Computed values

r2SCAN shifted to the HSE06 gap + spin-orbit coupling predicts that K9BiP4S16 (space group P21212) has an index of refraction along a at a wavelength of 589 nm of 2.24, an index of refraction for b-polarized light (589 nm) of 2.39 and a refractive index nc at 589 nm of 2.29.